First-principles data

Rb₃LiU₃S₈ (R3̄m) was studied in r²SCAN+rVV10, where its energy above hull equals 36 meV/atom, its cohesive energy equals 4.82 eV/atom, its density equals 4.79 g/cm³ and its formation energy with spin-orbit coupling equals -1.707 eV/atom.
Within r²SCAN+rVV10, AgSeO₃ (C2/m) is found to have an energy above hull of 56 meV/atom, a cohesive energy of 3.45 eV/atom and a density of 5.02 g/cm³.
Within r²SCAN+rVV10, Rb3IrO2 (Pnnm) is found to have an energy above hull of 75 meV/atom, a cohesive energy of 3.64 eV/atom, a density of 5.38 g/cm³ and a formation energy with spin-orbit coupling of -0.998 eV/atom.
LiGdUF₈ (I4̄) was studied in r²SCAN+U, where its energy above hull equals 59 meV/atom and its density equals 5.92 g/cm³.